Computed values

[DFT (PBEsol)] (110)-oriented Ti3CrRu4 surface (space group P4/mmm), 8.6 Å thick film: work function = 4.66 eV
[r2SCAN meta-GGA] MgHfRhIr (space group F-43m): interband ε2 (3 eV) = 8.3, interband ε2 (5 eV) = 12
[r2SCAN meta-GGA] Al3NP2 (space group P-4m2): lowest optical phonon at the zone centre (negative if imaginary) = 104.3 cm⁻¹, mean lattice thermal conductivity at 300 K = 33.59 W/(m K), lattice thermal conductivity across the c axis at 300 K = 38.48 W/(m K), lattice thermal conductivity along the c axis at 300 K = 23.82 W/(m K), mean lattice thermal conductivity at 300 K with a single isotope of each element = 33.60 W/(m K)
[r2SCAN meta-GGA] ScFeRh4Al2 (space group P4/mmm): mean Bader charge (Sc) = 1.58 e, mean Bader charge (Fe) = 0.72 e, mean Bader charge (Rh) = -1.48 e, mean Bader charge (Al) = 1.81 e
[r2SCAN meta-GGA] Sc6TeSe3S2 (space group C2/m): unscreened plasma energy of free electrons = 3.06 eV, least unscreened plasma energy over polarisations = 2.35 eV, lowest plasmon = 18.45 eV, plasmonic quality −ε1/ε2 at 633 nm = 0.82, sunlight absorbed by an opaque piece = 46 %, daylight through a 10 nm film = 66 %
[r2SCAN meta-GGA] Mg5In4 (space group I4/mmm): bulk modulus = 46 GPa
[HSE06 hybrid DFT] Ba(SeH)F (space group Amm2): theoretical band gap = 3.78 eV
[r2SCAN meta-GGA] EuCuSF (space group P4/nmm): distance to the next valence band of its spin = 0.00 eV, distance to the valence top of the other spin = 1.57 eV
[r2SCAN meta-GGA] Tm2Cu2In (space group P4/mbm): rms displacement along one axis at 0 K (Tm) = 0.035 Å, rms displacement along one axis at 0 K (Cu) = 0.047 Å, rms displacement along one axis at 0 K (In) = 0.041 Å
[r²SCAN+rVV10] SrN2O6(100) (Pa-3) covered by HfH2(101) (I4/mmm) (remark: this method failed a lab check: work of separation): work of separation = 3.51 J/m²
[DFT (PBEsol)] Cu6AlSn (space group P-6m2): density of states within about 0.4 eV of the Fermi level = 0.293 states/eV per atom
[r2SCAN meta-GGA] FeAl5 (space group Pmma): colour CIELAB (L*) = 83, colour CIELAB (a*) = 1, colour CIELAB (b*) = -4, colour CIELAB (C*) = 4
[PBEsol, at 300 K with vibrations] L21 Mn2TiSi: volume at 300 K with vibrations by PBEsol = 11.76 Å³ per atom
[r2SCAN meta-GGA] TaRhIrAl (space group I-4m2): field gradient's asymmetry (Ta) = 0.00, field gradient Vzz (Rh) = -4.03 ×10²¹ V/m², field gradient's asymmetry (Rh) = 0.00
[r2SCAN meta-GGA] LiCu3TiTe4 (space group P-43m): volume = 25.1 Å³/atom
[HSE06 hybrid DFT] K2Tl2V2O7 (space group P-3m1): theoretical least direct gap = 3.18 eV, theoretical band gap with spin-orbit coupling = 2.94 eV
[r2SCAN meta-GGA] Mg2AgGa2 (space group P4/mbm): electrons per atom (filled shells, Ag 4d) = 9.7, band centre from the Fermi level (filled shells, Ag 4d) = -5.42 eV, electrons per atom (filled shells, Ga 4s) = 1.4, band centre from the Fermi level (filled shells, Ga 4s) = -6.56 eV, electrons per atom (filled shells, Ga 4p) = 3.1, band centre from the Fermi level (filled shells, Ga 4p) = -2.91 eV
[r2SCAN meta-GGA] Ba4Ru3O10 (space group Cmce): theoretical band gap = 0.43 eV
[rev-vdW-DF2] SiS2 (space group P42/nmc): lowest optical phonon at the zone centre (negative if imaginary) = 47.24 cm⁻¹, mean lattice thermal conductivity at 300 K = 38.30 W/(m K), lattice thermal conductivity across the c axis at 300 K = 56.79 W/(m K), lattice thermal conductivity along the c axis at 300 K = 1.332 W/(m K), mean lattice thermal conductivity at 300 K with a single isotope of each element = 39.61 W/(m K)
[diffusion Monte Carlo on cohesion (with LDA's fixed nodes)] 1T-ZrS2 (space group P-3m1): cohesive energy by diffusion Monte Carlo = 5.74 eV per atom; vs measured: cohesive energy 5.98 eV per atom (heats of formation)
[r2SCAN meta-GGA] Ti3O (space group P-31c): rms displacement along one axis at 0 K (Ti) = 0.040 Å, rms displacement along one axis at 0 K (O) = 0.052 Å
[r²SCAN+rVV10] Bi3OSe3 (space group P63/m): states at Fermi level with spin-orbit coupling = 0.28 per eV per atom
[r²SCAN+rVV10 with HSE06 band edges] HfZrO4(001) (P21) [ferroelectric hafnia (100)]/Ca2Si(001) (Pnma) interface, fit 2: valence offset (film less substrate) = -4.74 eV, conduction offset (film less substrate) = 0.300 eV
[r²SCAN with HSE06 band edges] Ruddlesden–Popper Sr3Ti2O7 (space group I4/mmm): p type limit above valence band = 1.29 eV, n type limit below conduction band = -1.34 eV
[HSE06 hybrid DFT] Ba2PrRuO6 (space group C2/m) (remark: 4f levels left out): theoretical band gap = 2.35 eV
[r²SCAN+rVV10] Sc4IrTe (space group Pnma): bulk modulus = 81 GPa
[r²SCAN+rVV10] Na2PtBr5 (space group Cmcm): volume = 29.1 Å³/atom
[r²SCAN+U] Co2O3 (space group R-3): mean electron effective mass = 1.80 m_e
[DD-RSH-CAM] Sr3BiN (space group Pm-3m), H interstitial (H_i): transition level above valence band (+1/0) = 0.96 eV, transition level below conduction band (+1/0) = 0.00 eV
[r2SCAN meta-GGA] ScCo2As2 (space group P4/nmm): formation energy = -0.56 eV/atom
[r²SCAN+U] CoMnCrO4 (space group P4122), at 300 K: median free path (heat carriers) = 130 nm, median speed (heat carriers) = 3.8 km/s, median lifetime (heat carriers) = 31 ps
[r²SCAN with HSE06 band edges] LaRu2 on GaSb(110) (remark: this method failed its lab check): electron barrier = 0.37 eV, hole barrier = 0.17 eV